r²SCAN with HSE06's opening gives SiO2(amorphous)/HfO2(largely crystalline) with a layer of 75% Al–25% Ho mixed oxide (remark: a learned potential made the glass; 4f levels left out) a calculated slab gap of 4.944 eV.

r²SCAN with HSE06's opening predicts that SiO2(amorphous)/HfO2(largely crystalline) with a layer of 75% Ba–25% Ca mixed oxide (remark: a learned potential made the glass) has a calculated slab gap of 4.678 eV.

r²SCAN with HSE06's opening gives amorphous SiO2/predominantly crystalline HfO2 with an oxide layer of samarium at 10.9×10¹⁴ cations/cm² (remark: a learned potential made the glass; this method failed its lab check; 4f levels left out) a calculated slab gap of 4.861 eV.